According to r²SCAN, Au₃Sb₂ (gold antimonide) [#55] has a volume of the unit cell of 249.9 Å³ and a number of atoms in the cell of 10.

At the PBEsol+D3(BJ) level, GaCl2Br [C2/m] shows a volume of the unit cell of 448.4 Å³ and a number of atoms in the cell of 16.

According to HSE06, Zn₃InGaSe₆ (zinc indium gallium selenide) [#146] has a volume of the unit cell (hexagonal axes) of 828.9 Å³ and a number of formula units Z of 3.

According to r²SCAN, intermetallic CoNiPt₂ [#123] has a volume of the unit cell of 52.88 Å³ and a number of atoms in the cell of 4.

According to r²SCAN, rock-salt ZnTe [Fm-3m] has a volume of the unit cell (Z = 4) of 188.0 Å³.

At the GGA-PBE level, CrTi6C4Ge [P-6m2] shows a volume of the unit cell of 147.9 Å³ and a number of formula units Z of 1.

At the r²SCAN level, Li₂SnWO₆ (lithium tin tungsten oxide) [#83] shows a volume of the unit cell of 112.4 Å³, a number of formula units Z of 1 and a volume per atom of 11.24 Å³.

According to GGA-PBE, LaNi3Al5 [P4mm] has a volume of the unit cell of 144.4 Å³ and a number of atoms in the cell of 9.

At the GGA-PBEsol level, GaAlS3 [Cm] shows a volume of the unit cell of 377.9 Å³ and a number of formula units Z of 4.

At the r²SCAN level, SrSn₂Sb₂ (strontium tin antimonide) [#166] shows a volume of the unit cell (hexagonal axes) of 577.0 Å³ and a number of atoms in the cell of 15.

At the GGA-PBE level, Nb2O5 [Cmmm] shows a volume of the unit cell of 197.8 Å³ and a number of formula units Z of 2.

At the GGA-PBE level, rock-salt TiN [Fm-3m] shows a volume of the unit cell of 76.72 Å³ and a number of atoms in the cell of 8.

At the SevenNet-0 (machine-learned potential) level, InScO3 [C2/m] shows a volume of the unit cell of 261.3 Å³ and a number of atoms in the cell of 20.

According to PET-OMat-S (machine-learned potential), intermetallic ScZr₅Ru₄ [#123] has a volume of the unit cell (Z = 1) of 186.5 Å³ and a volume per atom of 18.65 Å³.

At the HSE06 level, BeHg₂ZnTe₄ (beryllium mercury zinc telluride) [#115] shows a volume of the unit cell (Z = 1) of 241.2 Å³.

According to rev-vdW-DF2, intermetallic Au₅Sn [#155] has a volume of the unit cell (hexagonal axes) of 332.3 Å³ and a number of atoms in the cell of 18.

At the r²SCAN level, SnF₂ (tin fluoride) [#107] shows a volume of the unit cell of 113.5 Å³ and a number of atoms in the cell of 6.

According to HSE06, CaAl2P2 [P63/mmc] has a volume of the unit cell (Z = 2) of 213.1 Å³ and a volume per atom of 21.31 Å³.

According to CHGNet 0.3.0 (machine-learned potential), YIr2Si2 [I4/mmm] has a volume of the unit cell (10 atoms) of 166.2 Å³.

At the PET-OMat-S (machine-learned potential) level, Sr₂NiVO₆ (strontium nickel vanadium oxide) [#123] shows a volume of the unit cell (Z = 1) of 118.9 Å³.

At the HSE06 level, Si₄As₃NO₂ [#1] shows a volume of the unit cell (Z = 1) of 180.0 Å³.

According to BLYP, BaAu5Zn [I-4m2] has a volume of the unit cell (14 atoms) of 324.4 Å³.

According to r²SCAN, stannite-type HgCu₂SiTe₄ has a volume of the unit cell of 448.2 Å³ and a number of atoms in the cell of 16.

At the r2SCAN+rVV10 level, Li₂CuI₃ (lithium copper iodide) [#9] shows a volume of the unit cell (Z = 4) of 721.0 Å³.